{"compound": "ZrV6P4", "space_group": "P-6m2", "method": "DFT-r2SCAN", "reflectance (450 nm) [%]": 52, "reflectance (550 nm) [%]": 55, "reflectance (633 nm) [%]": 56, "reflectance (650 nm) [%]": 55}
{"compound": "Sc2O2BrI", "space_group": "P4mm", "method": "rev-vdW-DF2", "elastic constant C33 [GPa]": 34.50, "elastic constant C44 [GPa]": 7.15, "Poisson's ratio (Hill average)": 0.265}
{"compound": "Cs(NH3)NH2", "space_group": "Pnma", "method": "DFT-r2SCAN", "electron density of states mass [m_e]": 0.42, "effective density of conduction states at 300 K [per cm³]": 6.8e+18, "distance to the next conduction band [eV]": 0.89, "hole mass [m_e]": 8.0, "hole density of states mass [m_e]": 14, "effective density of valence states at 300 K [per cm³]": 1.3e+21}
{"compound": "K2CdGeTe4", "space_group": "I-4", "method": "DFT (LDA)", "lowest optical phonon at the zone centre (negative if imaginary) [cm⁻¹]": 15.94}
{"compound": "HfTiRuPtSb2", "space_group": "Cc", "system": "+0.8% uniaxial deformation along [010]", "method": "DFT-PBEsol", "lowest optical phonon at the zone centre (negative if imaginary) [cm⁻¹]": 92.69}
{"compound": "ScGaNb2O8", "space_group": "P2", "system": "1 + 1 superlattice", "method": "MACE-MPA-0 (machine-learned potential)", "shear modulus (Hill average) [GPa]": 59.15, "Young's modulus (Hill average) [GPa]": 158.7, "highest zone-centre vibration of the computed cell [cm⁻¹]": 781.5, "Poisson's ratio (Hill average)": 0.342, "longitudinal speed of sound in a polycrystal [km/s]": 6.938, "transverse speed of sound in a polycrystal [km/s]": 3.402}
{"compound": "(NH4)4P4S8·2H2O", "space_group": "Pbam", "method": "r²SCAN+rVV10", "hole mass (along c) [m_e]": 1.7, "hole mass (along b) [m_e]": 3.5, "hole mass (along a) [m_e]": 10}
{"compound": "hexagonal Ga2S3", "system": "gallium vacancy defect (Vac_Ga), 6a site, fractional coordinates 0.01, 0.33, 0, growth limit where the defect forms most readily", "method": "r²SCAN with HSE06 band edges", "remark": "further charges may be stable", "formation energy with Fermi level at valence band top (charge -3) [eV]": 6.74}
{"compound": "TaB/ZnS(110) Schottky junction", "method": "r²SCAN with HSE06 band edges", "remark": "this method failed its lab check", "electron barrier [eV]": 1.09, "hole barrier [eV]": 2.26}
{"compound": "alpha-KMo2O2(PO4)(P2O7)", "method": "r²SCAN+U", "shear modulus [GPa]": 23.2, "Young's modulus [GPa]": 57.6, "Poisson ratio": 0.24, "density [g/cm³]": 3.25, "hydrostatic bulk modulus [GPa]": 31.8, "universal anisotropy index": 2.0}
{"compound": "Y2(SO4)3", "space_group": "R-3c", "method": "DFT-r2SCAN", "distance to the next valence band [eV]": 0.00}
{"compound": "melilite-type Ba2MgSi2O7", "measured": "Ba2MgSi2O7 (phase not stated): band gap = 7.44 eV (approximate, host of Eu-doped phosphor, photoluminescence excitation)", "method": "G₀W₀@r²SCAN", "computed band gap by G0W0 [eV]": 7.58}